Computed values

Calculations on Cu2Ga2Se3S (space group C2) with r2SCAN (remark: signs depend on the cell's orientation) yield a piezoelectric strain coefficient (d14) of -0.7 pC/N, a piezoelectric strain coefficient (d16) of 0.1 pC/N, a piezoelectric strain coefficient (d21) of 0.2 pC/N, a piezoelectric strain coefficient (d22) of 0.1 pC/N, a piezoelectric strain coefficient (d23) of 0.5 pC/N and a piezoelectric strain coefficient (d25) of -0.7 pC/N.

Calculations on tetragonal Zr₈Cu₂FeNi (space group P422) with BEEF-vdW yield a calculated band gap of 0.0 eV.

With r2SCAN, we obtain for rhombohedral LaYMg₆ (space group R3̄m) a volume of 25 Å³ per atom.

With r2SCAN, we obtain for orthorhombic Sc₃CoAg (space group Fmmm) a states at the Fermi level of 0.60 per eV per atom.